Calculated properties

We ran r2SCAN on CrB-type YGe [Cmcm] and found that its smallest principal value of the phonon-limited resistivity tensor at 300 K is 13.93 micro-ohm cm.
We ran r2SCAN on La4P3S [Cmmm] and found that its smallest principal value of the phonon-limited resistivity tensor at 300 K is 22.27 micro-ohm cm.
We ran PBEsol on V2C (vanadium hemicarbide) [P-3m1] and found that its smallest principal value of the phonon-limited resistivity tensor at 300 K is 27.22 micro-ohm cm, its ρ_max/ρ_min over crystal directions is 1.13, its phonon-limited electrical resistivity at 77 K from the Ziman formula is 2.80 micro-ohm cm, its temperature coefficient of the phonon-limited resistivity at 300 K is 0.425 % per K, its Drude relaxation time at 300 K is 25.8 fs and its unscreened plasma energy ħω_p calculated with the PBEsol functional is 2.54 eV.
When Ga8Ni9Mg2 [R-3m] is calculated with PBEsol, the smallest principal value of the phonon-limited resistivity tensor at 300 K is 4.13 micro-ohm cm, the ρ_max/ρ_min over crystal directions is 7.05, the phonon-limited electrical resistivity at 77 K from the Ziman formula is 1.42 micro-ohm cm, the temperature coefficient of the phonon-limited resistivity at 300 K is 0.366 % per K, the Drude relaxation time at 300 K is 21.8 fs and the unscreened plasma energy ħω_p calculated with the PBEsol functional is 4.82 eV.